Computed values

Calculations on Sr2Rh4SnSb3 in P-4m2 with r2SCAN yield a net magnetic moment of 0.1 μB/atom.
With r2SCAN, we obtain for the (10-1) surface of YO(OH) in P21/m (ending in H over O) an outer atoms move out from slab middle (H) of 0.09 Å.